[DFT-r2SCAN] monoclinic Cs₂RbAuC₄N₄ (space group Cc): average bond length from Cs to its 10 closest atoms = 3.409 Å, average bond length from Rb to its 10 closest atoms = 3.260 Å